DFT results

TlCs2Br3 in Immm by DFT (PBEsol) (remark: doubtful) => electron effective mass 0.64 m_e
γ′-V2O5 in Pnma by r2SCAN meta-GGA => electron effective mass 1.80 m_e
YbZrSi2O7 in C2 by r2SCAN meta-GGA => electron effective mass 2.60 m_e
C6H3Cl3 in C2/c, under an applied pressure of 3 GPa by rVV10 => electron effective mass 2.26 m_e
β-Si3N4 in P63/m by HSE06 with spin-orbit coupling where it matters, over all directions => electron effective mass 0.49 m_e [expt.: Si3N4 (amorphous): electron mass = 0.5 m_e (film, approximate value)]
KCO2N6 in P-1 by r2SCAN meta-GGA => electron effective mass 3.60 m_e
KNa3Ag2P2 in Pm by r2SCAN meta-GGA => electron effective mass 0.29 m_e
MoO3 in P63/m by r2SCAN meta-GGA => electron effective mass 6.30 m_e